ZrTi2Ir2In3 (space group Amm2)
functional: DFT-r2SCAN
indium 5s occupation number per atom: 1.1
occupied In 5s band center relative to the Fermi level: -6.38 eV
indium 5p occupation number per atom: 2.3
occupied In 5p band center relative to the Fermi level: -3.40 eV

Fe3Rh4In (space group P4/mmm, No. 123)
functional: DFT-r2SCAN
remark: metallic, and in good metals electrons carry most of the heat
ratio of bulk modulus to shear modulus: 2.84
speed of sound (longitudinal): 5.37 km/s
transverse sound velocity: 2.63 km/s
mean sound velocity v_m: 2.95 km/s
Debye temperature: 363 K
minimum lattice thermal conductivity κ_min: 1.0 W/m·K

interface of LaInO3 with SrTi0.25Zr0.75O3 grown on LaInO3(001)
functional: a dielectric-dependent hybrid+SOC
remark: this method failed a lab check: barrier for electrons
band offset CBM(SrZr0.75Ti0.25O3) − CBM(LaInO3): -0.557 eV

NaCl-type PaN(100)/NaCl-type InTe(100) stack
functional: r2SCAN+rVV10
work of interfacial separation: 1.76 J m⁻²
shortest interatomic distance across the interface: 3.08 angstrom
V_CPD: -1.70 eV

Sb1.5Nb0.5O5 (space group C2/c, No. 15), chemically disordered alloy
functional: DFT-HSE06
calculated band-gap energy: 2.99 eV

ordered Hf2In2.5Al0.5 (space group P4/m, No. 83)
functional: DFT-r2SCAN
enthalpy of formation: -0.27 eV per atom

VO2 (space group Pnnm, No. 58), with the lattice vectors of MnO2
functional: DFT-PBEsol
calculated band-gap energy: 0.00 eV
lab value: unstrained VO2 (P21/c): band gap 0.6 eV (298 K)

Sc4InSiC2 (space group P-6m2, No. 187)
functional: DFT-r2SCAN
electric field gradient V_zz at C: 0.50 ×10²¹ V/m²
asymmetry parameter η of the C EFG tensor: 0.00

Ta5Nb4Pd (space group P4/mmm, No. 123)
functional: DFT-r2SCAN
DOS at the Fermi level: 1.03 per eV per atom

Mn3Pt2 (space group P4/mmm, No. 123), uniaxial strain ε = +1% along [100]
functional: PET-OMat-S (machine-learned potential)
remark: not the ground state; without LO-TO splitting
top zone-centre optical mode: 254 1/cm

Ba5V5O14(01-11) slab (space group P-3m1, No. 164), Ba termination above Ba and O, from the bulk band edges
functional: DFT-HSE06
conduction band minimum below the vacuum level: 0.79 eV

Bi2MnHfS6 (space group C2/m)
functional: DFT-r2SCAN
volumetric mass density: 6.29 g cm⁻³
E_hull (compound itself excluded from the hull): 30 meV per atom
cohesive energy (E_coh): 4.14 eV per atom